Computed values

With DFT (PBEsol), we obtain for Pt₄Cu₃ (#146) a cell volume (hexagonal axes, Z = 3) of 285.9 Å³.
Calculations on wurtzite InSb with DFT (PBEsol) yield a unit cell volume of 137.0 Å³ and a number of formula units Z of 2.
With N12, we obtain for Fr₂RbBiH₆ (#225) a volume of the unit cell of 973.7 Å³ and a number of atoms in the cell of 40.
With hybrid DFT (HSE06), we obtain for Sn₂Ge₂SeTe₃ (#2) a unit-cell volume of 225.5 Å³, a number of formula units Z of 1 and a volume per atom of 28.19 Å³.
With HSEsol, we obtain for V₆O₁₃ (#12) a unit cell volume (38 atoms) of 421.0 Å³.
Calculations on Y₂Pd₃CuGa₄ (#115) with DFT (r2SCAN) yield a unit cell volume of 180.6 Å³ and a number of atoms in the cell of 10.
Calculations on Cr₂CoB₂ (#65) with DFT (r2SCAN) yield a unit-cell volume (Z = 2) of 90.50 Å³.
With HISS, we obtain for Ga4Te3Se3 (P1) a cell volume of 284.9 Å³ and a number of atoms in the cell of 10.
With DFT-LDA, we obtain for ScAlN2 (P3m1) a unit cell volume of 47.72 Å³, a number of formula units Z of 1 and a volume per atom of 11.93 Å³.
With AM05, we obtain for B2 RuAl (#221) a unit-cell volume (2 atoms) of 26.32 Å³.
With hybrid DFT (HSE06), we obtain for MgLi2SnSe4 (I-4) a cell volume V (16 atoms) of 413.5 Å³.
With r2SCAN+rVV10, we obtain for Bi₂Te₃ (#12) a cell volume V (20 atoms) of 693.4 Å³.
Calculations on NiO (#129) with vdW-DF-C09 yield a unit-cell volume of 38.41 Å³, a number of formula units Z of 2 and a volume per atom of 9.602 Å³.
With DFT (r2SCAN), we obtain for Ga₂RuO₆ (#26) a volume of the conventional unit cell of 407.9 Å³ and a number of formula units Z of 4.
Calculations on YScAu₂Ga₂ (#164) with DFT (r2SCAN) yield a conventional cell volume of 117.3 Å³, a number of atoms in the cell of 6 and a volume per atom of 19.55 Å³.
With DFT (r2SCAN), we obtain for CaNb₂Se₄ (#57) a volume of the conventional unit cell of 638.7 Å³ and a number of atoms in the cell of 28.
With DFT (r2SCAN), we obtain for LiO₈ (#8) a unit-cell volume of 183.5 Å³, a number of atoms in the cell of 18 and a volume per atom of 10.19 Å³.
With PET-OMat-S (machine-learned potential), we obtain for SrCaN (#10) a unit cell volume (Z = 2) of 160.8 Å³.
Calculations on VCr₃Ni₃ (#38) with DFT (r2SCAN) yield a unit cell volume of 331.0 Å³ and a number of atoms in the cell of 28.
Calculations on RbTbTe4 (P4/nbm) with r2SCAN+rVV10 yield a cell volume (Z = 2) of 420.7 Å³.
Calculations on PtNi₄ (#87) with SevenNet-0 (machine-learned potential) yield a unit cell volume (Z = 2) of 118.4 Å³.
With DFT (r2SCAN), we obtain for Ni₂AuHg₂ZnGa (#107) a cell volume V (Z = 2) of 218.7 Å³.
With SevenNet-0 (machine-learned potential), we obtain for hexagonal LaCl₃ a volume of the unit cell of 218.9 Å³ and a number of atoms in the cell of 8.
Calculations on WGePbO6 (P2) with DFT (PBE) yield a unit cell volume of 203.5 Å³ and a number of atoms in the cell of 9.
Calculations on ScAgSe₂ (#12) with hybrid DFT (HSE06) yield a unit cell volume (16 atoms) of 381.8 Å³.
Calculations on Y₂GaSnGe (#8) with MACE-MPA-0 (machine-learned potential) yield a cell volume (Z = 2) of 239.4 Å³.
With DFT (r2SCAN), we obtain for RbBiCr₄O₁₄ (#14) a unit cell volume (Z = 4) of 1255 Å³.
Calculations on W3TiRh2 (Fmm2) with BEEF-vdW yield a conventional cell volume of 384.8 Å³ and a number of formula units Z of 4.
Calculations on Bi₂HgO₂Se₂ (#115) with HSE06+D3 yield a volume of the conventional unit cell of 139.4 Å³ and a number of formula units Z of 1.
With r2SCAN+rVV10, we obtain for ZnAl₂Te₂Se₂ (#1) a cell volume V of 189.4 Å³ and a number of atoms in the cell of 7.
With DFT (r2SCAN), we obtain for BaAgMgF₇ (#14) a volume of the unit cell (Z = 4) of 545.6 Å³ and a volume per atom of 13.64 Å³.
Calculations on LaTaN₂Te (#99) with vdW-DF-cx yield a unit cell volume of 102.1 Å³ and a number of atoms in the cell of 5.